First-principles data

compound & theory & remark & valence offset (film less substrate) [eV] & conduction offset (film less substrate) [eV] \\
\hline
PtGeSe(010)/titanium cobalt antimonide (110) junction, lattice match 2 & r2SCAN+rVV10 with HSE06 band edges & - & 0.107 & -0.396 \\
strontium yttrium oxide (001)/strontium selenide (100) junction & r2SCAN+rVV10 with HSE06 band edges & - & -1.70 & 0.66 \\
orthorhombic strontium zirconate (010)/potassium niobate (100) junction & r2SCAN+rVV10 with HSE06 band edges & - & 0.626 & 2.64 \\
I-42d AgAlS2(101) on I-42d CuAlSe2(101) & r2SCAN+rVV10 with HSE06 band edges & not checked against measurements & -1.01 & -0.13 \\
lithium selenide (111)/SnSb$_{2}$Te$_{4}$(0001) junction & r2SCAN+rVV10 with HSE06 band edges & - & -0.52 & 2.94 \\
MgMoN$_{2}$(0001)/ScAl$_{3}$N$_{4}$(010) [wurtzite (11-20)] junction & r2SCAN+rVV10 with HSE06 band edges & - & 3.73 & -0.0299 \\
Cu$_{2}$HgGeS$_{4}$(001)/gallium arsenide (100) junction & r2SCAN+rVV10 with HSE06 band edges & - & -1.12 & -1.34 \\
Ibam SiS2(010) on F-43m GaAs(100) & r2SCAN+rVV10 with HSE06 band edges & - & -2.74 & -0.166 \\
scandium nitride (100)/tungsten diselenide (0001) junction & r2SCAN+rVV10 with HSE06 band edges & - & 0.478 & -0.0144 \\
zinc germanium arsenide (110)/zinc tin arsenide (110) junction & r2SCAN+rVV10 with HSE06 band edges & not checked against measurements & 0.00 & 0.38 \\
Pnma BaCO3(001) on C2/m GaTe(20-1) & r2SCAN+rVV10 with HSE06 band edges & - & -0.66 & 3.95 \\
CaGa$_{2}$As$_{2}$(11-20)/AlGaAs$_{2}$(100) [zincblende (110)] junction & r2SCAN+rVV10 with HSE06 band edges & - & 1.36 & 0.01 \\
barium stannate (110)/cubic cadmium selenide (110) junction, lattice match 2 & r2SCAN+rVV10 with HSE06 band edges & - & -2.08 & -0.887 \\
F-43m CdS(110) on I-42d ZnSnAs2(110) & r2SCAN+rVV10 & not checked against measurements & -1.27 & -0.03 \\
neodymium oxysulfide (0001)/barium stannate (100) junction & r2SCAN+rVV10 with HSE06 band edges & 4f levels left out & 1.46 & 2.76 \\
MgAl$_{2}$Se$_{4}$(0001)/Na$_{2}$HgO$_{2}$(001) junction & r2SCAN+rVV10 with HSE06 band edges & - & -0.54 & -1.37 \\
ruthenium diselenide (100)/silver gallium sulfide (101) junction & r2SCAN+rVV10 with HSE06 band edges & - & -0.05 & -1.10 \\
potassium peroxide (110)/silver copper sulfide (010) junction & r2SCAN+rVV10 with HSE06 band edges & - & -0.31 & 2.80 \\
P-31m SrSb2O6(10-12) on Pm-3m SrTiO3(100) & r2SCAN+rVV10 with HSE06 band edges & - & -1.29 & 0.235 \\
KNdS$_{2}$(0001)/antimony triiodide (0001) junction & r2SCAN+rVV10 with HSE06 band edges & 4f levels left out & 1.88 & 2.77 \\
R-3m RbYS2(10-11) on P-3m1 Sm2O2S(01-11) & r2SCAN+rVV10 with HSE06 band edges & 4f levels left out & 0.30 & -0.41 \\
silicon(110)/bismuth telluride (0001) junction, lattice match 2 & r2SCAN+rVV10 with HSE06 band edges & - & 0.00233 & 0.856 \\
calcium fluoride (110)/potassium auride oxide (110) junction & r2SCAN+rVV10 with HSE06 band edges & - & -4.48 & 3.60 \\
barium zirconate (110)/silicon triboride (010) junction & r2SCAN+rVV10 with HSE06 band edges & - & -2.27 & 0.221 \\